trigonal zirconium titanium tin sulfide ZrTiSnS6 in P3m1, +2% uniaxial strain along [11-20] by TPSSh -> calculated band-gap energy 1.06 eV
C26H20N6O12 in P-1 by hybrid DFT (HSE06) -> calculated band-gap energy 3.18 eV
tetragonal Br5FRb2Re in I4mm by hybrid DFT (HSE06) -> calculated band-gap energy 2.74 eV
orthorhombic Fe-Sn-Pb compound FeSnPb in Ima2, spins alternating (110) planes by BLYP -> calculated band-gap energy 0.00 eV